DFT results

crystal; theory; net change in energy since the start [eV]
Si: silicon with 1 F, 3 Si and 1 H added, in charge state +2, structure 0fe618; r2SCAN; -0.31